First-principles data

Cu$_2$S$_2$Se$_2$SnZn (Fmm2), at a temperature of 300 K
functional: r2SCAN
lattice thermal conductivity along the a axis within a single 100 nm grain: 3.1 W/m-K
phonon thermal conductivity in the b direction inside one 100 nm grain: 3.4 W/m-K
lattice thermal conductivity κ$_L$ of an individual 100 nm crystallite along the c axis: 2.4 W/m-K

ZnSn(BO3)2 (R-3)
functional: r2SCAN
ΔH$_f$: -2.2 eV atom⁻¹

wurtzite SZn, +4.5% shear, axes [0001] and [11$\bar{2}$0]
functional: PET-OMat-S (machine-learned potential)
energy relative to the unstrained structure: 3.820 meV atom⁻¹
stress in shear: 1.331 GPa

AlGeP (P3m1)
functional: HSE06
computed bandgap energy: 1.3 eV

TaNbSn4 (I4/mcm), 119Sn Mössbauer spectrum
functional: r2SCAN
δ(Sn) relative to CaSnO$_3$ or SnO$_2$: 2.00 mm/s
ΔE$_Q$(Sn): 1.67 mm/s
main component V$_{zz}$ of the EFG tensor at Sn: -20.0 ×10²¹ V/m²
EFG asymmetry parameter η at the Sn site: 0.20

Co$_3$HgZn$_2$Zr$_3$ (Ama2), 67% unlike-species pairs, Pm ordering
functional: HSE06
remark: doubtful: it includes the strain energy of another functional's geometry
relative energy vs. the Amm2 ordering with 33% heteroatomic pairs: -20.02 meV atom⁻¹

Ba$_3$S$_7$Sn$_2$ (P2$_1$/c)
functional: r2SCAN+rVV10
m$_e$* along b: 0.83 mₑ
electron effective mass at 2° from the a axis: 1.2 mₑ
effective mass of electrons at an angle of 2° to the normal of the ab plane: 4.8 mₑ

CaGa$_4$In$_2$ (Cmcm)
functional: r2SCAN
Ca-3d N(E$_F$) per eV per Ca atom: 0.41
In-5s N(E$_F$) per eV per In atom: 0.055
In-5p N(E$_F$) per eV per In atom: 0.20
Ga-4s N(E$_F$) per eV per Ga atom: 0.043
Ga-4p N(E$_F$) per eV per Ga atom: 0.19